Crystal & Symmetry & Theory & Remark & Result \\
\hline
Ti$_2$AgAl$_3$ & P6$_3$/mmc & PBEsol & - & cell volume V 190.7 Å³; number of atoms in the cell 12; volume per atom 15.89 Å³ \\
Mg$_6$SnS$_8$ & Fm$\bar{3}$m & PET-MAD-S 1.6 (machine-learned potential) & - & cell volume V (60 atoms) 1136 Å³ \\
ordered YGa$_{1.5}$Al$_{1.5}$ & R$\bar{3}$m & MACE-MPA-0 (machine-learned potential) & - & cell volume V (hexagonal axes) 936.1 Å³; number of atoms in the cell 48 \\
HfWO$_5$ & Pmc2$_1$ & SevenNet-0 (machine-learned potential) & - & cell volume V 279.5 Å³; number of atoms in the cell 14 \\
MnCu$_2$Zn$_6$ & C2/m & r²SCAN & not the ground state & cell volume V (18 atoms) 240.9 Å³ \\
BaMg$_4$Ga$_2$ & Cmmm & r²SCAN & - & cell volume V (Z = 2) 349.2 Å³; volume per atom 24.94 Å³ \\
La16Pd31B32C16Bi & I-42m & r²SCAN & - & cell volume V 2611 Å³; number of formula units Z 2; volume per atom 13.60 Å³ \\
BaSe3 & P4/mbm & optB86b-vdW & - & cell volume V (Z = 2) 213.3 Å³; volume per atom 26.66 Å³ \\